DFT (r2SCAN) gives Hf2Ge [I4/mcm, tetragonal] a spectral reflectance R(λ) at 450 nm of 44 %, a spectral reflectance R(λ) at 550 nm of 44 %, a spectral reflectance R(λ) at 633 nm of 47 % and a spectral reflectance R(λ) at 650 nm of 47 %.

DFT (r2SCAN) gives La4PtAgAu2 [R-3m, rhombohedral] a spectral reflectance R(λ) at 450 nm of 40 %, a spectral reflectance R(λ) at 550 nm of 58 %, a spectral reflectance R(λ) at 633 nm of 57 % and a spectral reflectance R(λ) at 650 nm of 57 %.

DFT (r2SCAN) predicts that Zr2Pd9In [I4mm] has a spectral reflectance R(λ) at 450 nm of 61 %, a spectral reflectance R(λ) at 550 nm of 61 %, a spectral reflectance R(λ) at 633 nm of 58 % and a spectral reflectance R(λ) at 650 nm of 57 %.

DFT (r2SCAN) gives MgPt4Ga2Al [R-3m, rhombohedral] a spectral reflectance R(λ) at 450 nm of 47 %, a spectral reflectance R(λ) at 550 nm of 55 %, a spectral reflectance R(λ) at 633 nm of 59 % and a spectral reflectance R(λ) at 650 nm of 63 %.